DFT results

Formula  Symmetry  System  Method  Remark  Result
rhombohedral CaMgTi2O6 (calcium magnesium titanium oxide)  R3  -  r2SCAN  signs depend on the cell's orientation  ions' part of the Pockels coefficient (r33) 0.49 pm/V; ions' part of the Pockels coefficient (r11) 0.57 pm/V; ions' part of the Pockels coefficient (r13) -0.67 pm/V; ions' part of the Pockels coefficient (r51) 0.61 pm/V; ions' part of the Pockels coefficient (r41) 0.43 pm/V; ions' part of the Pockels coefficient (r22) 0.11 pm/V
orthorhombic MoCoNi2 intermetallic  Cmcm  -  r²SCAN+SOC  -  orbital moments (spins along b, Co) 0.055 μB; orbital moments (spins along a, Mo) -0.008 μB; orbital moments (spins along a, Ni) 0.009 μB
trigonal FePdIrO6 (iron palladium iridium oxide)  P-31c  -  HSE06  -  calculated band gap 0.00 eV
Ca3MoN4  Pmn21  -  a search for surface states (r²SCAN)  may differ on a face or cut of like energy  calculated reach of empty surface states into the gap 0.73 eV; calculated reach of filled surface states into the gap 0.39 eV; calculated part of the gap that surface states fill 1.12 eV
DyNiGe3  Cmmm  -  r2SCAN  -  permittivity at 633 nm (ε1) 1.8; permittivity at 633 nm (ε2) 23
tetragonal MgCd2Hg2Se5 (magnesium cadmium mercury selenide)  I-4m2  -  HSE06  -  lattice constant a 4.331 Å; lattice constant c 30.54 Å; density 6.060 g/cm³; mean distance to the nearest neighbour 2.640 Å
monoclinic Sr2Ti3O8 (strontium titanium oxide)  C2/m  Cr-for-Ti substitution, 4h site at (0, 0.27, 0.5)  r²SCAN with HSE06 band edges  -  unpaired electrons (charge +2) 0.00; unpaired electrons (charge +1) 1; unpaired electrons (charge 0) 2; unpaired electrons (charge -1) 3
tetragonal La5Al2Sb (lanthanum aluminum antimonide)  I4/mcm  -  r2SCAN  -  bulk modulus 46 GPa
ZrFe6Ge4  R-3m  -  r2SCAN  -  net magnetic moment 0.00 μB per atom
monoclinic Sc2WC2 (scandium tungsten carbide)  C2/c  -  r2SCAN  -  calculated band gap 0.00 eV
Mg4La2ZnHg3  Amm2  -  r2SCAN  -  formation energy -0.39 eV per atom
triclinic C10H16N6O4S  P-1  -  r²SCAN+rVV10  -  mean electron effective mass 15.00 electron masses
tetragonal Y2Ni3PdGe4 (yttrium nickel palladium germanide)  P-4m2  -  r2SCAN  -  interband ε2 (0.5 eV) 43; interband ε2 (0.75 eV) 33; interband ε2 (1 eV) 26; interband ε2 (1.25 eV) 23; interband ε2 (1.5 eV) 19; interband ε2 (2 eV) 12
CsLa2CuSe4  Cmcm  (100) surface, ending in CsLa2CuSe4 over CsLa2CuSe4  r²SCAN+rVV10  -  tensile surface stress averaged over directions 0.2 N/m
tetragonal Co4Pd6Pt4Be intermetallic  I4/mmm  -  r2SCAN  -  shear modulus 69 GPa; Young's modulus 186 GPa
Lu5C  R-3m  on the lattice of Sc5C  r2SCAN  -  lowest optical phonon at the zone centre (negative if imaginary) 23.90 cm⁻¹